Simulation summary

Crystal & Symmetry & Functional & Result \\
\hline
HfNbAlC & P$\bar{3}$m1 & PET-MAD-S 1.6 (machine-learned potential) & cell volume V (8 atoms) 123.3 Å³ \\
Al$_6$P$_3$SbAs$_2$ & Cm & HSE & cell volume V (24 atoms) 542.9 Å³ \\
Al$_8$N$_2$As$_4$SbP & Fmm2 & MACE-MPA-0 (machine-learned potential) & cell volume V 1256 Å³; number of atoms in the cell 64 \\
Sc$_2$SBr$_2$ & R$\bar{3}$m & r²SCAN+D4 & cell volume V (hexagonal axes) 342.6 Å³; number of formula units Z 3 \\
zinc(II) selenide & - & PBEsol+D3(BJ) & cell volume V (Z = 4) 178.6 Å³ \\
ScRhNiIn & F$\bar{4}$3m & r²SCAN & cell volume V 253.6 Å³; number of formula units Z 4 \\
Li$_2$TeS$_3$ & P2$_1$/c & GGA-PBEsol & cell volume V (24 atoms) 464.9 Å³ \\
Li$_2$AuPtCd$_4$ & R3m & PET-OMAD-S (machine-learned potential) & cell volume V (hexagonal axes) 413.3 Å³; number of atoms in the cell 24 \\